First-principles data

IrNiMo (No. 11) / r2SCAN / E_hull: 17 meV/atom / cohesive energy: 6.02 eV per atom / N(E_F): 0.74 per eV per atom / band-structure Sommerfeld coefficient γ_band: 5.28 mJ/(mol K²) / calculated density: 14.34 g/cm³ / SOC-corrected formation energy: -0.216 eV per atom